Simulation summary

Ti2PtNiGe2 [R3m] by r²SCAN => volume of the conventional unit cell (hexagonal axes, Z = 3) 291.6 Å³
AuCd2GaO4 [I-42m] by MACE-MPA-0 (machine-learned potential) => volume of the conventional unit cell 250.1 Å³, number of atoms in the cell 16
WAgPtNi [I-4m2] by r2SCAN+rVV10 => volume of the conventional unit cell (8 atoms) 114.0 Å³, volume per atom 14.25 Å³
TiCrC [R3m] by MACE-MPA-0 (machine-learned potential) => volume of the conventional unit cell (hexagonal axes) 98.66 Å³, number of formula units Z 3
NaV4O8 [I-4] by r²SCAN => volume of the conventional unit cell 1144 Å³, number of atoms in the cell 104
W2Cu [P-3m1] by r²SCAN => volume of the conventional unit cell 44.20 Å³, number of formula units Z 1
AgTlSe2 [I4_1/amd] by PET-OMat-S (machine-learned potential) => volume of the conventional unit cell 385.6 Å³, number of formula units Z 4
Ni7Hg [Fm-3m] by r²SCAN (remark: doubtful) => volume of the conventional unit cell 377.2 Å³, number of atoms in the cell 32, volume per atom 11.79 Å³
Mg3Ti3O2N4 [P-3m1] by r²SCAN => volume of the conventional unit cell (12 atoms) 114.2 Å³
K2Al2As2O7 [P-3m1] by r²SCAN => volume of the conventional unit cell (13 atoms) 211.4 Å³
Ga2AlN3 [C222] by r²SCAN => volume of the conventional unit cell (24 atoms) 266.0 Å³
FeIr3 [P2/m] by GGA-PBEsol => volume of the conventional unit cell 53.83 Å³, number of formula units Z 1